compound, space group, case, method, remark, vacuum work function [eV]
Pt6Ni5P, Immm, "(001) surface, 5.7 Å film", r²SCAN+rVV10, -, 5.18
TlSe, "Fm-3m, no. 225", (311) slab, r²SCAN+rVV10, -, 4.65
Sc6Ga2N, "Fm-3m, no. 225", "(111) slab, 20.1 Å film", HSE06, -, 3.86
Hf3Se2, I4/mmm, "sheet, 2 layers", r²SCAN+rVV10, doubtful, 3.94
TbY2Pd, "Pnma, no. 62", (021) slab, r²SCAN, -, 3.21
HfZrN2, R-3m, "(10-11) surface, ending in half a plane of N over Zr", r²SCAN, -, 3.41
Ti6InSn, "Amm2, no. 38", "(001) slab, terminated by Sn over Ti", r²SCAN, -, 4.37
La16Al13, P-62m, "(10-11) surface, ending in La2Al (out of La3Al2) over Al", r²SCAN, -, 3.07
VAu5, "Cmmm, no. 65", "(110) slab, terminated by Au over Au and Au", r²SCAN, -, 4.73
LaNi2AsN, "Cmcm, no. 63", "(152) slab, no spin", r²SCAN, -, 3.42
Mn4Co5Ga, "P4/mmm, no. 123", "(100) slab, terminated by Mn4Ga over 5 Co", r²SCAN, -, 3.85
PdSn4, "P4/nbm, no. 125", "(101) slab, 8.5 Å film", rev-vdW-DF2, -, 4.26
Ba5Ca, P4/mmm, "(101) surface, 13.7 Å film", r²SCAN+SOC, -, 2.25
Nd10Au3As8O10, "I4/m, no. 87", "(001) slab, terminated by 4 Nd over 10 O", r²SCAN, -, 3.07
PdNiGe2, "P2_1/m, no. 11", "(010) slab, 7.0 Å film", r²SCAN, -, 4.57
HfTiSe2Te2, "Cm, no. 8", "2D sheet, 3 layers", r²SCAN+rVV10, -, 5.12
Zr2MnRh, -, "slab model of the (110) surface, about 11 Å thick, with Ti for the outermost Mn", EV93, doubtful, 3.52
CrB-type SrGe, Cmcm, "(001) surface, 14.5 Å film", PBEsol, doubtful, 2.94
Y4Mg3Zn, P4/mmm, (104) surface, r²SCAN, -, 3.60
TiPt2Al, -, "slab model of the (110) surface, about 8 Å thick", r²SCAN, -, 4.58
ZrIn, "P4/mmm, no. 123", "(001) slab, terminated by In over Zr", r²SCAN, -, 4.01
γ-SrRh2As2, -, (103) slab, r²SCAN, -, 3.89
Zr4CN3, P-3m1, "(11-20) surface, 6.4 Å film", r²SCAN, -, 3.58
Zr2GaC, "R3m, no. 160", "(11-20) slab, 8.2 Å film", HSE06, -, 2.69
BaCu2Al, "R-3m, no. 166", "(10-10) slab, 3.7 Å film", LDA, -, 3.37
HfZrC2, "I4_1/amd, no. 141", (100) slab, r²SCAN, -, 4.09
La3Al3Si, "Imm2, no. 44", "(010) slab, 4.4 Å film", r²SCAN+SOC, -, 3.11
Sc2Rh5P2, "P4/mmm, no. 123", "(001) slab, terminated by half a layer of Sc over P", r²SCAN, -, 3.03
YPdGa, Pnma, "(100) surface, ending in Y over Y", r²SCAN, -, 3.04
CaCu2Al, "P6_3/mmc, no. 194", "(10-10) slab, 10.9 Å film", r²SCAN+D3(BJ)-ATM, -, 3.22
Fr3As, "P6_3/mmc, no. 194", "(0001) slab, 11.3 Å film", r²SCAN+D3(BJ)+SOC, doubtful, 1.64
A15 V3Sb, "Pm-3n, no. 223", "(110) slab, terminated by Sb over V", r²SCAN, -, 4.58